{"formula": "TiP-type molybdenum monocarbide", "xc": "optB86b-vdW", "volume of the conventional unit cell (Z = 4) [Å³]": 83.44, "volume per atom [Å³]": 10.43}
{"formula": "trigonal CdMgSSe", "sg": "P3m1", "xc": "PBE", "unit cell volume (8 atoms) [Å³]": 211.5}
{"formula": "tetragonal Ca₂Pb₃Sn₃", "sg": "P4̄m2", "xc": "PET-OMAD-S (machine-learned potential)", "unit-cell volume [Å³]": 218.6, "number of formula units Z": 1, "volume per atom [Å³]": 27.32}
{"formula": "monoclinic YGaAl₂N₄", "sg": "C2/m", "xc": "PET-OMAD-S (machine-learned potential)", "volume of the conventional unit cell (16 atoms) [Å³]": 161.9}
{"formula": "hexagonal Ge₃P₄", "sg": "P6₃/m", "xc": "PBEsol", "cell volume [Å³]": 322.3, "number of atoms in the cell": 14, "volume per atom [Å³]": 23.02}
{"formula": "tetragonal Nb₂Mo", "sg": "I4/mmm", "xc": "r²SCAN", "volume of the conventional unit cell (Z = 2) [Å³]": 102.7}
{"formula": "tetragonal RbNaTa₂O₆", "sg": "P4/mmm", "xc": "r²SCAN", "cell volume V [Å³]": 126.8, "number of formula units Z": 1}
{"formula": "trigonal Cu₃Mg(OH)₆Cl₂", "sg": "P3̄m1", "xc": "r²SCAN", "unit cell volume [Å³]": 194.0, "number of formula units Z": 1}
{"formula": "Y6Al2N", "sg": "Fm-3m", "xc": "r²SCAN", "unit cell volume (36 atoms) [Å³]": 885.8, "volume per atom [Å³]": 24.60}
{"formula": "orthorhombic Cs₂LiInAs₂", "sg": "Ibam", "xc": "r2SCAN+rVV10", "conventional cell volume (24 atoms) [Å³]": 735.4, "volume per atom [Å³]": 30.64}
{"formula": "monoclinic Li₃PaSe₄", "sg": "P2/c", "xc": "r²SCAN", "unit-cell volume [Å³]": 355.8, "number of atoms in the cell": 16}
{"formula": "cubic WRe", "sg": "Pm3̄m", "xc": "r²SCAN", "unit cell volume (2 atoms) [Å³]": 30.71, "volume per atom [Å³]": 15.36}